WCoSrBaO₆ (R3m, #160); r2SCAN+U; separation of the two highest valence bands in the VBM spin channel 0.01 eV
Mn₂KF₇ (Cmce, #64); r2SCAN+U; largest atomic magnetic moment 3.16 μB; magnetization 0.00 T; energetic preference for ferromagnetism over the lowest-lying alternative ordering -1 meV per magnetic atom
Co₄CaSi₆ (I4̄2m, #121); DFT-r2SCAN; Ca 3d partial density of states at the Fermi level per eV per Ca atom 0.11; Co 3d partial density of states at the Fermi level per eV per Co atom 0.51; Si 3p partial density of states at the Fermi level per eV per Si atom 0.16
Rh₆LaGe₄ (P6̄m2, #187); DFT-r2SCAN; CIE L* 77; color coordinate a* 2; color parameter b* 1; CIELAB chroma 3
PtCdBi₂O₆ (R3, #146); DFT-r2SCAN; distance to the convex hull 60 meV per atom; cohesive energy (E_coh) 3.90 eV per atom; volumetric mass density 9.79 g/cc; energy of formation including the spin-orbit interaction -0.986 eV per atom
GaIn₄Mg₃Ba₂ (P4̄m2, #115); DFT-r2SCAN; principal component of the electric field gradient at the barium site -3.75 ×10²¹ V/m²; EFG asymmetry parameter η at the Ba site 0.77; abs(CQ) for Ba 21.4 MHz; highest NQR transition frequency for Ba 11.7 MHz; principal component of the electric field gradient at the gallium site -1.97 ×10²¹ V/m²; EFG asymmetry parameter η at the Ga site 0.00
CaAg2Sn (Pmmn); DFT-r2SCAN (remark: doubtful: it relaxed to a cell whose proportions differ from the given one's by over 8%); density of states N(E) averaged over approximately EF ± 0.4 eV 0.258 states/eV per atom
TiNb3O6 (P6322); r2SCAN+U with independent particles and r2SCAN+U's gap, where absorption reaches 1 per μm (remark: by direct transitions alone, 0.06 eV above the indirect gap); E(α = 1 μm⁻¹) 0.73 eV